DFT results

Ca4Au10In3 in Cmce, #64 was studied in DFT (r2SCAN), where its elastic constant C44 equals 26.0 GPa, its elastic constant C55 equals 31.1 GPa and its elastic constant C66 equals 31.0 GPa.
Within r2SCAN+rVV10, SOCl2 in P2_1/c, #14 is found to have an elastic constant C11 of 18.8 GPa, an elastic constant C12 of 6.3 GPa, an elastic constant C13 of 3.1 GPa, an elastic constant C22 of 20.1 GPa, an elastic constant C23 of 5.4 GPa and an elastic constant C33 of 18.4 GPa.
CaZn6Ga6 in Immm was studied in DFT (r2SCAN), where its elastic constant C44 equals 24.4 GPa, its elastic constant C55 equals 13.2 GPa and its elastic constant C66 equals 13.2 GPa.
Within DFT (r2SCAN), TiNbPd4 in Pmmm, #47 is found to have an elastic constant C11 of 229 GPa, an elastic constant C12 of 202 GPa, an elastic constant C13 of 120 GPa, an elastic constant C22 of 253 GPa, an elastic constant C23 of 174 GPa and an elastic constant C33 of 301 GPa.